Calculations on PbNi3O6 [Cmcm] with PET-OMat, harmonic (on a structure that the potential relaxed and DFT didn't) yield an upper edge divided by lower edge of the lowest-frequency gap in the phonon spectrum computed with a machine-learning force field (1 without a gap) of 1.01, a zero-point energy from a machine-learned potential of 57.2 meV/atom, a MLIP vibrational entropy S_vib at 298 K of 214 J/(mol K) and a MLIP harmonic C_V(298 K) of 204 J/(mol K).

Calculations on Sr3Cu2Fe2O5S2 [I4/mmm] with PET-OMat, harmonic (on a structure that the potential relaxed and DFT didn't) yield an upper edge divided by lower edge of the lowest-frequency gap in the phonon spectrum computed with a machine-learning force field (1 without a gap) of 1.02, a zero-point energy from a machine-learned potential of 42.3 meV/atom, a MLIP vibrational entropy S_vib at 298 K of 423 J/(mol K) and a MLIP harmonic C_V(298 K) of 308 J/(mol K).

With PET-MAD, harmonic (on a structure that the potential relaxed and DFT didn't), we obtain for Li2Hg3S4 [P-1] an upper edge divided by lower edge of the lowest-frequency gap in the phonon spectrum computed with a machine-learning force field (1 without a gap) of 1.25, a zero-point energy from a machine-learned potential of 35.1 meV/atom, a MLIP vibrational entropy S_vib at 298 K of 335.7 J/(mol K) and a MLIP harmonic C_V(298 K) of 204.3 J/(mol K).

Calculations on tetragonal Li2MgH4 [I4/mmm] with a learned potential, harmonic, on a structure that the potential relaxed and DFT didn't yield an upper edge divided by lower edge of the lowest-frequency gap in the phonon spectrum computed with a machine-learning force field (1 without a gap) of 1, a zero-point energy from a machine-learned potential of 123.8 meV/atom and a MLIP vibrational entropy S_vib at 298 K of 72.8 J/(mol K).

With PET-OMat, harmonic (on a structure that the potential relaxed and DFT didn't), we obtain for K3Ag3F13 [P1] an upper edge divided by lower edge of the lowest-frequency gap in the phonon spectrum computed with a machine-learning force field (1 without a gap) of 1.11, a zero-point energy from a machine-learned potential of 40.4 meV/atom, a MLIP vibrational entropy S_vib at 298 K of 640 J/(mol K) and a MLIP harmonic C_V(298 K) of 418 J/(mol K).

With a learned potential, harmonic, on a structure that the potential relaxed and DFT didn't, we obtain for trigonal KCoTe2 [P-3m1] (element: Te) an upper edge divided by lower edge of the lowest-frequency gap in the phonon spectrum computed with a machine-learning force field (1 without a gap) of 1.28, a zero-point energy from a machine-learned potential of 26.3 meV/atom, a MLIP vibrational entropy S_vib at 298 K of 149.6 J/(mol K), a centroid of the Te partial VDOS from a machine-learned force field (MLFF) of 115 cm^-1 and an rms displacement of Te along one axis at 298 K from a machine-learned potential of 0.088 angstrom.

Calculations on monoclinic K3Fe4S6 [C2/m] with PET-OMat, harmonic (on a structure that the potential relaxed and DFT didn't) yield an upper edge divided by lower edge of the lowest-frequency gap in the phonon spectrum computed with a machine-learning force field (1 without a gap) of 1.05, a zero-point energy from a machine-learned potential of 34.9 meV/atom, a MLIP vibrational entropy S_vib at 298 K of 426 J/(mol K) and a MLIP harmonic C_V(298 K) of 298 J/(mol K).

With a learned potential, harmonic, on a structure that the potential relaxed and DFT didn't, we obtain for monoclinic sodium phosphorodithioate (Na3PO2S2) [Cm] an upper edge divided by lower edge of the lowest-frequency gap in the phonon spectrum computed with a machine-learning force field (1 without a gap) of 1.19, a zero-point energy from a machine-learned potential of 57.7 meV/atom and a MLIP vibrational entropy S_vib at 298 K of 205.6 J/(mol K).